First-principles data

With r²SCAN, we obtain for a complex of Li incorporated on the Ga sublattice and C incorporated on the N sublattice in wurtzite gallium nitride (P6$_{3}$mc) (remark: C_N–Li_Ga can rearrange into a lower defect) a binding energy E$_{b}$ ((C$_\text{N}$-Li$_\text{Ga}$)[1+] formed from C$_\text{N}$[1+] + Li$_\text{Ga}$[0], isolated defects minus complex) of 2.17 eV and a binding energy E$_{b}$ ((C$_\text{N}$-Li$_\text{Ga}$)[2−] formed from C$_\text{N}$[1−] + Li$_\text{Ga}$[1−], isolated defects minus complex) of 0.29 eV.

Calculations on a complex of Y incorporated on the Al sublattice and C incorporated on the Al sublattice in alpha-aluminum oxide with r²SCAN (remark: C_Al–Y_Al(-3) can rearrange into a lower defect; C_Al–Y_Al(-3) is lower with its parts further apart; C_Al–Y_Al(-3) has rearranged away from the named sites; the host may rearrange around C_Al(-3)) yield a binding energy E$_{b}$ ((C$_\text{Al}$-Y$_\text{Al}$)[3−] formed from C$_\text{Al}$[3−] + Y$_\text{Al}$[0], isolated defects minus complex) of 0.48 eV.

With HSE, we obtain for a complex of Te incorporated on the As sublattice and Si incorporated on the Al sublattice in zinc-blende aluminum arsenide (F-43m) a binding energy E$_{b}$ ((Si$_\text{Al}$-Te$_\text{As}$)[2+] formed from Si$_\text{Al}$[1+] + Te$_\text{As}$[1+], isolated defects minus complex) of -0.57 eV and a binding energy E$_{b}$ ((Si$_\text{Al}$-Te$_\text{As}$)[0] formed from Si$_\text{Al}$[1+] + Te$_\text{As}$[1+] + 2 e⁻, isolated defects minus complex) of 1.02 eV.

With r²SCAN, we obtain for a complex of a native O interstitial and Ge incorporated on the Si sublattice in α-quartz silica a binding energy E$_{b}$ ((Ge$_\text{Si}$-O$_\text{i}$)[0] formed from Ge$_\text{Si}$[0] + O$_\text{i}$[0], isolated defects minus complex) of 0.07 eV.

With HSE, we obtain for a complex of a C monovacancy and N incorporated on the C sublattice in 3C-silicon carbide (F-43m) a binding energy E$_{b}$ ((N$_\text{C}$-V$_\text{C}$)[3+] formed from N$_\text{C}$[1+] + V$_\text{C}$[2+], isolated defects minus complex) of -0.89 eV, a binding energy E$_{b}$ ((N$_\text{C}$-V$_\text{C}$)[2+] formed from N$_\text{C}$[1+] + V$_\text{C}$[1+], isolated defects minus complex) of -0.36 eV, a binding energy E$_{b}$ ((N$_\text{C}$-V$_\text{C}$)[1+] formed from N$_\text{C}$[1+] + V$_\text{C}$[0], isolated defects minus complex) of 0.15 eV, a binding energy E$_{b}$ ((N$_\text{C}$-V$_\text{C}$)[0] formed from N$_\text{C}$[1+] + V$_\text{C}$[0] + e⁻, isolated defects minus complex) of 0.47 eV and a binding energy E$_{b}$ ((N$_\text{C}$-V$_\text{C}$)[1−] formed from N$_\text{C}$[1+] + V$_\text{C}$[0] + 2 e⁻, isolated defects minus complex) of 0.54 eV.

Calculations on a complex of Si incorporated on the As sublattice and Mg incorporated on the Ga sublattice in zinc-blende gallium arsenide with HSE yield a binding energy E$_{b}$ (p-type limit, E$_{F}$ = E$_{v}$, isolated defects minus complex) of 0.06 eV, a binding energy E$_{b}$ (E$_{F}$ = E$_{v}$ + E$_{g}$/2, isolated defects minus complex) of -0.73 eV, a binding energy E$_{b}$ (n-type limit, E$_{F}$ = E$_{c}$, isolated defects minus complex) of -0.86 eV and a binding energy E$_{b}$ (neutral pair from neutral constituents, isolated defects minus complex) of 0.06 eV.

With PBE0, we obtain for C on N's site next to interstitial H in wurtzite AlN (P63mc) a binding energy E$_{b}$ ((C$_\text{N}$-H$_\text{i}$)[1+] formed from C$_\text{N}$[0] + H$_\text{i}$[1+], isolated defects minus complex) of 0.85 eV, a binding energy E$_{b}$ ((C$_\text{N}$-H$_\text{i}$)[0] formed from C$_\text{N}$[1−] + H$_\text{i}$[1+], isolated defects minus complex) of 2.05 eV and a binding energy E$_{b}$ ((C$_\text{N}$-H$_\text{i}$)[2−] formed from C$_\text{N}$[1−] + H$_\text{i}$[1−], isolated defects minus complex) of -0.46 eV.

With HSE, we obtain for a complex of a Si monovacancy and a N monovacancy in sinoite (disilicon dinitride oxide) (remark: v_N–v_Si can rearrange into a lower defect; v_N(+3) can rearrange into a lower defect; v_N can rearrange into a lower defect; a lower state of v_Si(+1) may be missing; v_Si can rearrange into a lower defect) a binding energy E$_{b}$ (p-type limit, E$_{F}$ = E$_{v}$, isolated defects minus complex) of 1.05 eV.

With HSE, we obtain for a complex of La incorporated on the Zr sublattice and Ga incorporated on the Zr sublattice in m-zirconium dioxide (remark: the host may rearrange around Ga_Zr–La_Zr(+1); a lower state of Ga_Zr–La_Zr(+1) may be missing; the host may rearrange around Ga_Zr(+1)) a binding energy E$_{b}$ ((Ga$_\text{Zr}$-La$_\text{Zr}$)[1+] formed from Ga$_\text{Zr}$[1+] + La$_\text{Zr}$[0], isolated defects minus complex) of 1.90 eV.

Calculations on a complex of Y incorporated on the Ge sublattice and Si incorporated on the Ge sublattice in α-quartz germania (P3$_{1}$21) with PBE0 (remark: Si_Ge–Y_Ge can rearrange into a lower defect; the host may rearrange around Si_Ge–Y_Ge(+2); Y_Ge can rearrange into a lower defect; the host may rearrange around Y_Ge(+2); a lower state of Y_Ge(+2) may be missing) yield a binding energy E$_{b}$ ((Si$_\text{Ge}$-Y$_\text{Ge}$)[2+] formed from Si$_\text{Ge}$[0] + Y$_\text{Ge}$[2+], isolated defects minus complex) of 0.05 eV.

Calculations on a complex of a N monovacancy and P incorporated on the Si sublattice in beta-silicon nitride with r²SCAN (remark: P_Si–v_N can rearrange into a lower defect) yield a binding energy E$_{b}$ ((P$_\text{Si}$-V$_\text{N}$)[2+] formed from P$_\text{Si}$[1+] + V$_\text{N}$[1+], isolated defects minus complex) of -0.05 eV, a binding energy E$_{b}$ ((P$_\text{Si}$-V$_\text{N}$)[0] formed from P$_\text{Si}$[1+] + V$_\text{N}$[1−], isolated defects minus complex) of 2.37 eV and a binding energy E$_{b}$ ((P$_\text{Si}$-V$_\text{N}$)[3−] formed from P$_\text{Si}$[1−] + V$_\text{N}$[2−], isolated defects minus complex) of 2.93 eV.

Calculations on F on O's site next to a vacancy of O in ZrSiO4 (I41/amd) with HSE (remark: the host may rearrange around F_O(-1)) yield a binding energy E$_{b}$ (Fermi level at the host's own trapped electron's level, isolated defects minus complex) of 0.10 eV.

Calculations on a complex of Ti incorporated on the Hf sublattice and F incorporated on the O sublattice in ordered Hf$_{0.5}$Zr$_{0.5}$O$_{2}$ (Pc) (an ordered alloy) with HSE (remark: the host may rearrange around Ti_Hf(+2)) yield a binding energy E$_{b}$ (Fermi level at the host's own trapped hole's level, isolated defects minus complex) of 0.09 eV.

Calculations on a complex of Zn incorporated on the Sn sublattice and Zn incorporated on the Sn sublattice in rutile tin dioxide (P4$_{2}$/mnm) with HSE (remark: the host may rearrange around Zn_Sn–Zn_Sn(-2)) yield a binding energy E$_{b}$ ((Zn$_\text{Sn}$-Zn$_\text{Sn}$)[2−] formed from Zn$_\text{Sn}$[1−] + Zn$_\text{Sn}$[1−], isolated defects minus complex) of 1.00 eV.

With HSE, we obtain for a complex of the F interstitial and P incorporated on the Ge sublattice in zinc-blende Si$_{0.5}$Ge$_{0.5}$ (an ordered alloy) (remark: F_i can rearrange into a lower defect) a binding energy E$_{b}$ ((P$_\text{Ge}$-F$_\text{i}$)[0] formed from P$_\text{Ge}$[1+] + F$_\text{i}$[1−], isolated defects minus complex) of 0.61 eV.

Calculations on Hf on In's site next to Zr on In's site in bixbyite In2O3 (Ia-3) with HSE yield a binding energy E$_{b}$ (Fermi level at the host's own trapped hole's level, isolated defects minus complex) of -0.28 eV, a binding energy E$_{b}$ (E$_{F}$ = E$_{v}$ + E$_{g}$/2, isolated defects minus complex) of -0.28 eV, a binding energy E$_{b}$ (n-type limit, E$_{F}$ = E$_{c}$, isolated defects minus complex) of -0.28 eV and a binding energy E$_{b}$ (neutral pair from neutral constituents, isolated defects minus complex) of -0.28 eV.